Calculated properties

We ran WC on Mn4BaO8 (No. 166) (remark: another spin order may be lower) and found that its total spin moment is 10.00 μB per formula unit. When Ta7Sc2KC9 (No. 123) is calculated with r2SCAN meta-GGA (remark: the magnetic order is undecided), the magnetic moment is 0.55 μB/formula unit. We ran GGA-PBE on Mg4Gd3Sr2 (No. 139) and found that its total magnetic moment per formula unit is 7.63 μ_B. When SnPbCs2I6 (No. 225) is calculated with HSEsol, the net magnetic moment is 0.00 μB per formula unit. We ran r2SCAN+rVV10 on Tl2PdSnSe4 (I4/mcm) and found that its total magnetic moment is 0.00 μB per formula unit. When BiSr2BaI3 (No. 123) is calculated with HSE06 hybrid DFT, the total magnetic moment is 0.00 μB per formula unit. When Cs2TeSe3 (P21/c) is calculated with r2SCAN+rVV10, the magnetic moment is 0.00 μB/formula unit. We ran rVV10 on SnCo6Cr (No. 123) (remark: doubtful; another spin order may be lower) and found that its net magnetic moment is 3.93 μB/formula unit. When InNiO3 (P4mm) is calculated with r2SCAN meta-GGA (remark: not the ground state), the net magnetic moment is 0.97 μB per formula unit. We ran r2SCAN meta-GGA on Pd4SiSb (Pnma) and found that its total magnetic moment per formula unit is 0.00 μB. We ran r2SCAN+rVV10 on ScGeTe (No. 129) and found that its total magnetic moment per formula unit is 0.00 μ_B. We ran HSE06 hybrid DFT on Mn9SiGe2 (No. 164) (remark: doubtful: the cell isn't fully relaxed; another spin order may be lower) and found that its total spin moment is 38.53 μB per formula unit. We ran DFT-LDA on Y2GdN3 (No. 164) and found that its total magnetic moment is 7.00 μB/formula unit. When Ba2BiF (P21/c) is calculated with r2SCAN meta-GGA, the net magnetic moment is 0.00 μB/formula unit. When Bi4La2O9 (No. 5) is calculated with r2SCAN+rVV10, the total spin moment is 0.00 μB/formula unit. We ran r2SCAN meta-GGA on SnNb2 (No. 62) and found that its magnetic moment is 0.00 μB per formula unit.